Calculated properties

compound & space group & method & result \\
\hline
Pb7SnS6Se2 & P2/m & MACE-MPA-0 (machine-learned potential) & unit cell volume (16 atoms) 443.8 Å³ \\
ilmenite zinc metastannate & - & DFT-PBE & unit cell volume (hexagonal axes) 361.4 Å³; number of atoms in the cell 30; volume per atom 12.05 Å³ \\
MgScCu3Ag & #160 & DFT-PBEsol & unit cell volume (hexagonal axes) 273.9 Å³; number of formula units Z 3 \\
RuMo2Al & #40 & DFT-r2SCAN & unit cell volume (16 atoms) 235.1 Å³ \\